{"formula": "amorphous SiO₂/predominantly crystalline HfO₂ with an oxide layer of 75% tin and 25% carbon", "xc": "r2SCAN", "remark": "a learned potential made the glass", "thickness gain [Å]": 3.026, "energy relative to the crystalline oxide, normalised per cation [eV]": 0.599}